Calculated properties

Q: What does MACE-MPA-0 (machine-learned potential) give for NaAgTlPO4 in I-4, #82?
A: The conventional cell volume (Z = 2) is 249.8 Å³.

Q: What does PBE+U give for BaFe2GeO6 in Cc, #9?
A: The conventional cell volume (40 atoms) is 544.4 Å³ and the volume per atom is 13.61 Å³.

Q: What does r2SCAN give for Hf4CO3 in Pm-3m, #221?
A: The conventional cell volume is 94.89 Å³ and the number of atoms in the cell is 8.

Q: What does WC give for LaMgZn2Al2 in P-3m1, #164?
A: The conventional cell volume is 120.0 Å³ and the number of formula units Z is 1.

Task: estimate the SG4 result for TiCu4ZnAl2 in P4/mmm.
Answer: conventional cell volume (Z = 1) 104.7 Å³ and volume per atom 13.08 Å³

Task: estimate the HSE06 result for Mn8BC3 in P422, #89.
Answer: conventional cell volume (12 atoms) 98.28 Å³

Task: estimate the SevenNet-0 (machine-learned potential) result for Rh2P (dirhodium phosphide) in Fm-3m, #225.
Answer: conventional cell volume (12 atoms) 172.8 Å³

Task: estimate the r2SCAN result for CaOs2P2 in I4/mmm, #139.
Answer: conventional cell volume (10 atoms) 162.3 Å³

Task: estimate the AM05 result for ZnCd3Te4 in Pmm2.
Answer: conventional cell volume 266.4 Å³, number of formula units Z 1 and volume per atom 33.30 Å³

Task: estimate the LDA result for Ir3Pt in R-3m, #166.
Answer: conventional cell volume (hexagonal axes, Z = 3) 168.8 Å³

Q: What does HSE06 give for SrLa2WO7 in Cmcm, #63?
A: The conventional cell volume is 664.4 Å³ and the number of atoms in the cell is 44.

Q: What does r²SCAN+rVV10 give for KLuGeS3 in P21/m?
A: The conventional cell volume (12 atoms) is 304.7 Å³.

Task: estimate the PBEsol result for TaNbCrN3 in Imm2, #44.
Answer: conventional cell volume (12 atoms) 119.0 Å³

Q: What does r²SCAN+rVV10 give for CS2 (carbon bisulfide) in Cmce, #64?
A: The conventional cell volume (Z = 4) is 302.9 Å³.

Q: What does PET-OMAD-S (machine-learned potential) give for Zr3CAs in Cmcm, #63?
A: The conventional cell volume is 336.1 Å³ and the number of atoms in the cell is 20.

Q: What does r2SCAN give for Mo3P4 in P63/mmc, #194?
A: The conventional cell volume (14 atoms) is 212.9 Å³.

Task: estimate the HSE06 result for MgScAg4 in F-43m, #216.
Answer: conventional cell volume 470.3 Å³, number of formula units Z 4 and volume per atom 19.60 Å³

Task: estimate the PET-OMat-S (machine-learned potential) result for Y3Ru4Bi in C2/m.
Answer: conventional cell volume (Z = 2) 308.8 Å³

Q: What does HSEsol give for LaTaAs in P4/nmm, #129?
A: The conventional cell volume is 133.2 Å³ and the number of formula units Z is 2.

Q: What does PBE give for LiReO4 (lithium rhenate(VII)) in Fd-3m, #227?
A: The conventional cell volume is 686.1 Å³, the number of formula units Z is 8 and the volume per atom is 14.29 Å³.

Task: estimate the MACE-MPA-0 (machine-learned potential) result for RuCo2Rh6 in Immm, #71.
Answer: conventional cell volume 245.2 Å³ and number of formula units Z 2

Q: What does MACE-MPA-0 (machine-learned potential) give for Rb2Ag2ThO4 in C2/m, #12?
A: The conventional cell volume is 367.0 Å³ and the number of atoms in the cell is 18.

Task: estimate the r2SCAN result for LaAl3(BO3)4 in R32, #155.
Answer: conventional cell volume (hexagonal axes) 558.6 Å³ and number of atoms in the cell 60

Task: estimate the PBEsol result for Zr3Fe in Cmcm, #63.
Answer: conventional cell volume 306.6 Å³, number of atoms in the cell 16 and volume per atom 19.16 Å³